LaPd2Bi (space group Pmmn) by r2SCAN => imaginary part of the interband dielectric function at 3 eV 11, imaginary part of the interband dielectric function at 5 eV 10
KTl (space group P63/mmc) by r2SCAN => imaginary part of the interband dielectric function at 3 eV 5.8, imaginary part of the interband dielectric function at 5 eV 1.7
Sr4PdGa3 (space group Pmm2) by r2SCAN => imaginary part of the interband dielectric function at 0.5 eV 53, imaginary part of the interband dielectric function at 0.75 eV 40, imaginary part of the interband dielectric function at 1 eV 22, imaginary part of the interband dielectric function at 1.25 eV 15, imaginary part of the interband dielectric function at 1.5 eV 20, imaginary part of the interband dielectric function at 2 eV 10
MnPt5Ag2 (space group I4/mmm) by r2SCAN => imaginary part of the interband dielectric function at 0.5 eV 101, imaginary part of the interband dielectric function at 0.75 eV 78, imaginary part of the interband dielectric function at 1 eV 52, imaginary part of the interband dielectric function at 1.25 eV 42, imaginary part of the interband dielectric function at 1.5 eV 33, imaginary part of the interband dielectric function at 2 eV 22
K3Hg2 (space group Immm) by r2SCAN => imaginary part of the interband dielectric function at 0.5 eV 25, imaginary part of the interband dielectric function at 0.75 eV 23, imaginary part of the interband dielectric function at 1 eV 15, imaginary part of the interband dielectric function at 1.25 eV 14, imaginary part of the interband dielectric function at 1.5 eV 9.3, imaginary part of the interband dielectric function at 2 eV 1.7
Y3RhPd2 (space group P4/mmm) by r2SCAN => imaginary part of the interband dielectric function at 3 eV 6.7, imaginary part of the interband dielectric function at 5 eV 9.6
Ba2Al2Si3 (space group C2/m) by r2SCAN => imaginary part of the interband dielectric function at 0.5 eV 10, imaginary part of the interband dielectric function at 0.75 eV 9.5, imaginary part of the interband dielectric function at 1 eV 9.0, imaginary part of the interband dielectric function at 1.25 eV 10, imaginary part of the interband dielectric function at 1.5 eV 12, imaginary part of the interband dielectric function at 2 eV 14
SrZnGa (space group C2/m) by r2SCAN => imaginary part of the interband dielectric function at 3 eV 13, imaginary part of the interband dielectric function at 5 eV 3.8
Sr3Ru4Ge4 (space group I-43m) by r2SCAN => imaginary part of the interband dielectric function at 0.5 eV 54, imaginary part of the interband dielectric function at 0.75 eV 54, imaginary part of the interband dielectric function at 1 eV 29, imaginary part of the interband dielectric function at 1.25 eV 26, imaginary part of the interband dielectric function at 1.5 eV 18, imaginary part of the interband dielectric function at 2 eV 13
LaRuZn4 (space group Pmma) by r2SCAN => imaginary part of the interband dielectric function at 0.5 eV 78, imaginary part of the interband dielectric function at 0.75 eV 59, imaginary part of the interband dielectric function at 1 eV 33, imaginary part of the interband dielectric function at 1.25 eV 27, imaginary part of the interband dielectric function at 1.5 eV 23, imaginary part of the interband dielectric function at 2 eV 14
Pt12ZnGa3 (space group P4/mmm) by r2SCAN => imaginary part of the interband dielectric function at 0.5 eV 28, imaginary part of the interband dielectric function at 0.75 eV 30, imaginary part of the interband dielectric function at 1 eV 29, imaginary part of the interband dielectric function at 1.25 eV 26, imaginary part of the interband dielectric function at 1.5 eV 24, imaginary part of the interband dielectric function at 2 eV 38
Ca3Hg2In (space group P4/mmm) by r2SCAN => imaginary part of the interband dielectric function at 0.5 eV 62, imaginary part of the interband dielectric function at 0.75 eV 25, imaginary part of the interband dielectric function at 1 eV 12, imaginary part of the interband dielectric function at 1.25 eV 10, imaginary part of the interband dielectric function at 1.5 eV 10, imaginary part of the interband dielectric function at 2 eV 7.9
PrSbTe (space group P4/nmm) by r2SCAN+rVV10 => imaginary part of the interband dielectric function at 0.5 eV 6.8, imaginary part of the interband dielectric function at 0.75 eV 8.4, imaginary part of the interband dielectric function at 1 eV 13, imaginary part of the interband dielectric function at 1.25 eV 14, imaginary part of the interband dielectric function at 1.5 eV 7.3, imaginary part of the interband dielectric function at 2 eV 5.2
YNiSi2 (space group R-3m) by r2SCAN => imaginary part of the interband dielectric function at 0.5 eV 11, imaginary part of the interband dielectric function at 0.75 eV 15, imaginary part of the interband dielectric function at 1 eV 13, imaginary part of the interband dielectric function at 1.25 eV 13, imaginary part of the interband dielectric function at 1.5 eV 14, imaginary part of the interband dielectric function at 2 eV 16
TiCo2 (space group P63/mmc) by r2SCAN => imaginary part of the interband dielectric function at 3 eV 24, imaginary part of the interband dielectric function at 5 eV 8.6
VW5Ir6 (space group Immm) by r2SCAN => imaginary part of the interband dielectric function at 0.5 eV 18, imaginary part of the interband dielectric function at 0.75 eV 12, imaginary part of the interband dielectric function at 1 eV 18, imaginary part of the interband dielectric function at 1.25 eV 25, imaginary part of the interband dielectric function at 1.5 eV 29, imaginary part of the interband dielectric function at 2 eV 27